DFT results

- PaVO5 [Pbcm]: DFT (r2SCAN) shear modulus 66 GPa, Young's modulus 174 GPa
- Bi6NbO12 [R-3]: DFT (r2SCAN) shear modulus 30.1 GPa, Young's modulus 79.8 GPa, Poisson ratio 0.33, density 8.78 g/cm³, hydrostatic bulk modulus 76.3 GPa, universal anisotropy index 1.8
- LaNiIn [P-62m]: r2SCAN+rVV10 shear modulus 27 GPa, Young's modulus 72 GPa
- ordered Au3Cd0.5Zn1.5 [P21/m]: DFT (r2SCAN) shear modulus 22 GPa, Young's modulus 63 GPa
- β-Sr2GeN2: DFT (r2SCAN) shear modulus 38.2 GPa, Young's modulus 96 GPa
- RbIn [R-3m]: r2SCAN+rVV10 shear modulus 3 GPa, Young's modulus 9 GPa
- Rh2B [Pnnm]: DFT (r2SCAN) shear modulus 68.4 GPa, Young's modulus 188 GPa, Poisson ratio 0.38, density 10.1 g/cm³, hydrostatic bulk modulus 253 GPa, universal anisotropy index 1.0
- CaSc2AlO [P4/mmm]: DFT (r2SCAN) shear modulus 63.7 GPa, Young's modulus 154 GPa, Poisson ratio 0.21, density 3.14 g/cm³, hydrostatic bulk modulus 87.5 GPa, universal anisotropy index 0.20